Calculated properties

Q: What does DFT (r2SCAN) give for orthorhombic CuBaP2 (space group Cmcm, orthorhombic)?
A: The L* (CIELAB colour) is 68, the CIELAB a* is 6, the b* is 6 and the chroma C* is 8.

Task: estimate the DFT (r2SCAN) result for LiRhGa2 (space group Fm-3m).
Answer: L* (CIELAB colour) 69, CIELAB a* 6, b* -3 and chroma C* 7

Q: What does DFT (r2SCAN) give for monoclinic Ga2IrCa8 (space group C2/m, monoclinic)?
A: The L* (CIELAB colour) is 78, the CIELAB a* is 0.00, the b* is 2 and the chroma C* is 2.

Task: estimate the DFT (r2SCAN) result for hexagonal PtRu3 (space group P-6m2, hexagonal).
Answer: L* (CIELAB colour) 87, CIELAB a* 1, b* -1 and chroma C* 2

Q: What does DFT (r2SCAN) give for orthorhombic PtRuNbTa (space group Pmmm, orthorhombic)?
A: The L* (CIELAB colour) is 81, the CIELAB a* is -3, the b* is -2 and the chroma C* is 3.

Task: estimate the DFT (r2SCAN) result for cubic Ru2MgSi (space group Fm-3m, cubic).
Answer: L* (CIELAB colour) 61, CIELAB a* 17, b* -13 and chroma C* 21

Task: estimate the DFT (r2SCAN) result for orthorhombic Zn10ScLa (space group Pmmm, orthorhombic).
Answer: L* (CIELAB colour) 80, CIELAB a* 2, b* -3 and chroma C* 3

Task: estimate the DFT (r2SCAN) result for hexagonal Ga3Cu2La (space group P6/mmm, hexagonal).
Answer: L* (CIELAB colour) 82, CIELAB a* 3, b* 5 and chroma C* 6

Q: What does DFT (r2SCAN) give for tetragonal In2Pd9Ta (space group P4/mmm, tetragonal)?
A: The L* (CIELAB colour) is 86, the CIELAB a* is -4, the b* is 7 and the chroma C* is 8.

Task: estimate the DFT (r2SCAN) result for orthorhombic Zn4AuRh (space group Immm, orthorhombic).
Answer: L* (CIELAB colour) 77, CIELAB a* 2, b* 8 and chroma C* 8

Q: What does DFT (r2SCAN) give for tetragonal GaRh2CaGe (space group P4/nmm, tetragonal)?
A: The L* (CIELAB colour) is 80, the CIELAB a* is 1, the b* is 5 and the chroma C* is 6.

Q: What does DFT (r2SCAN) give for tetragonal ZrHf4C4 (space group I4/m, tetragonal)?
A: The L* (CIELAB colour) is 74, the CIELAB a* is -1, the b* is 7 and the chroma C* is 7.